Calculated properties

Compound & Space group & Method & Basal-plane ρ$_e$-ph at 300 K [μΩ·cm] & ρ$_{ph}$(300 K) along c [μΩ·cm] & λ$_{ep}$ & Electron mean free path at 300 K [nm] \\
\hline
niobium gallium carbide & R-3m & PBEsol & 24.02 & 25.71 & 0.586 & 5.479 \\